Compound, Symmetry, Functional, Remark, Total magnetic moment [μB/formula unit]
Mn₂La₂Ge₃Si, I4̄m2, r2SCAN, -, 0.29
CoGaB2O6, C2/c, r²SCAN+U, -, 0.00
ZrInAl, I41/amd, rev-vdW-DF2, -, 0.00
lithium manganese(III) oxide (LiMnO₂), Cm, r²SCAN+U, -, 0.00
perovskite zinc metagermanate, Pnma, HSE06, -, 0.00
AgP₂O₆, Cmcm, r2SCAN, -, 0.00
SiC₃, C2/m, r2SCAN, -, 0.00
CdI2-type manganese dioxide, -, r²SCAN+U, -, 3.0
SnTiCa₂Si₂O₁₀, P1̄, r²SCAN+rVV10, -, 0.00
Fe2CuSb, I-42m, PBE, another spin order may be lower, 4.80
PtCo₂O₄, Imma, PBE, not the ground state, 5.71
NbTi₄ZrNaSi₁₀As₂, Amm2, PBEsol, -, 0.00
La8YGa7O24, R-3, HSE06, -, 0.00
Na2LiPdF6, P21/c, r2SCAN, -, 1.0
Cd₂Ba₆As₂S₅, R3̄m, r²SCAN+rVV10, -, 0.00
TiFeCo2, Fm-3m, r2SCAN, -, 5.7
CoMg₃O₄, Pm3̄m, r²SCAN+U, -, 0.00
Na₂C₃O₇, P2₁/m, r2SCAN, -, 0.00
Al₂BaTeSe₃, C2, HSEsol, -, 0.00
MnHgLi₂Br₆, R3, r²SCAN+U+rVV10, -, 0.00
Mn₂SnF₆, P3̄1m, PBEsol+U, other calculations of this phase find no net moment, 10.00
V₄TiAs₃, Pnma, PBEsol, -, 0.00
Al₄CuZnO₈, F4̄3m, AM05, another spin order may be lower, 1.00
CdI2-type VCl2, P-3m1, r²SCANh, in its own antiferromagnetic order, 0.00